Calculated properties

crystal	symmetry	functional	remark	energy given off on taking up solid Mg [eV per Mg atom]
ordered Mg<sub>0.25</sub>Zn<sub>0.75</sub>Te	I-42m	r²SCAN	the crystal is unstable	1.02